Computed values

Cu3Au-type TaIr3 | DFT-r2SCAN | cell volume (4 atoms): 59.47 Å³ | volume per atom: 14.87 Å³
HgCd2Te3 (Imm2, No. 44) | SG4 | cell volume: 412.1 Å³ | number of atoms in the cell: 12
ordered K0.25Li1.75O (P-43m, No. 215) | MACE-MPA-0 (machine-learned potential) | cell volume (12 atoms): 122.2 Å³
TaRh2Ni (Amm2, No. 38) | DFT-HSE06 | cell volume (16 atoms): 217.3 Å³